monoclinic AlGa₂InO₆ [Cm] by MACE-MPA-0 (machine-learned potential) => unit cell volume (20 atoms) 231.8 Å³, volume per atom 11.59 Å³
Sc5GeTe5 [C2/m] by vdW-DF3-opt2 => unit cell volume (Z = 2) 569.6 Å³
cubic MnSi₂ [Fm-3m] by OFR2 => unit cell volume 165.7 Å³, number of formula units Z 4
cubic GaCuRh₂ [Fm-3m] by DFT-PBEsol => unit cell volume 206.8 Å³, number of formula units Z 4
tetragonal Zn₂WHf₅ [I4/mmm] by r2SCAN+SOC => unit cell volume (16 atoms) 305.6 Å³
trigonal GaYN₂ [P3m1] by DFT-PBEsol => unit cell volume 58.46 Å³, number of formula units Z 1
trigonal TiHf₂S₂Se₄ [P-3m1] by rVV10 => unit cell volume (9 atoms) 212.5 Å³, volume per atom 23.61 Å³
MgSc2Fe [P4/mmm] by HSE12 => unit cell volume (4 atoms) 76.91 Å³, volume per atom 19.23 Å³
Cr2NbWN4 [P3m1] by DFT-PBEsol => unit cell volume (Z = 1) 87.58 Å³, volume per atom 10.95 Å³
tetragonal Sn₃Ca₁₂SiO₄ [P4/mmm] by DFT-PBEsol => unit cell volume 428.7 Å³, number of formula units Z 1, volume per atom 21.43 Å³
monoclinic CrSn₂Te₆ [C2/m] by r2SCAN+rVV10 => unit cell volume 532.3 Å³, number of formula units Z 2, volume per atom 29.57 Å³
BaCoTe3 [Pbcm] by DFT-r2SCAN => unit cell volume (20 atoms) 712.8 Å³, volume per atom 35.64 Å³